First-principles data

Formula & Space group & Theory & Remark & Result \\
\hline
BGe3V5 & P63/mcm, hexagonal & DFT-r2SCAN & - & unit cell volume (Z = 2) 229.0 Å³; volume per atom 12.72 Å³ \\
Hf3N4 & C2/m, monoclinic & DFT-r2SCAN & - & unit cell volume 182.1 Å³; number of formula units Z 2 \\
Sr3Ga3SiGe2H3 & R3 & DFT (LDA) & - & unit cell volume (hexagonal axes) 637.3 Å³; number of formula units Z 3 \\
Au8Zn2Sn & C2/m & PET-OMAD-S (machine-learned potential) & - & unit cell volume (22 atoms) 372.5 Å³; volume per atom 16.93 Å³ \\
Al2SSe2 & I41md, tetragonal & DFT-PBEsol & - & unit cell volume (20 atoms) 536.6 Å³ \\
Ni-diopside (CaNiO6Si2) & - & r2SCAN+U & - & unit cell volume 437.2 Å³; number of atoms in the cell 40 \\
B4MgSn & P6/mmm, hexagonal & DFT-PBEsol & - & unit cell volume 64.54 Å³; number of atoms in the cell 6 \\
AsCrFMn & Pmmn, orthorhombic & r2SCAN+rVV10 & - & unit cell volume 114.9 Å³; number of atoms in the cell 8 \\
PtS & P42/mmc, tetragonal & GFN1-xTB (tight binding) & doubtful: it relaxed to a cell whose proportions differ from the given one's by over 8% & unit cell volume 74.54 Å³; number of atoms in the cell 4 \\
α-CTa2 & - & optB88-vdW & - & unit cell volume 41.79 Å³; number of atoms in the cell 3; volume per atom 13.93 Å³ \\
Al4CuIrNi2 & R-3m, rhombohedral & DFT-PBEsol & - & unit cell volume (hexagonal axes) 299.5 Å³; number of atoms in the cell 24; volume per atom 12.48 Å³ \\
CNTaW & Pm, monoclinic & DFT-r2SCAN & - & unit cell volume 171.0 Å³; number of atoms in the cell 16 \\
Ag2CdGeTeS3 & P1 & PET-OMat-S (machine-learned potential) & - & unit cell volume 206.4 Å³; number of formula units Z 1 \\
FeMn2Rh & F-43m, cubic & DFT-r2SCAN & - & unit cell volume (Z = 4) 217.4 Å³; volume per atom 13.59 Å³ \\
Si5C3Sn2 & Imm2 & DFT-PBEsol & - & unit cell volume 325.6 Å³; number of formula units Z 2 \\
CGe2Sc4 & I4/mmm, tetragonal & DFT-PBEsol & - & unit cell volume 259.0 Å³; number of atoms in the cell 14; volume per atom 18.50 Å³ \\